First-principles data

Task: estimate the r²SCAN with HSE06's shift result for amorphous Si27.8Zn8.3O63.9 (remark: a learned potential made the glass).
Answer: theoretical Tauc gap 5.100 eV and real part of the refractive index at 633 nm 1.530

Task: estimate the r2SCAN result for monoclinic Sr5AuP (No. 11).
Answer: DOS at EF 0.44 per eV per atom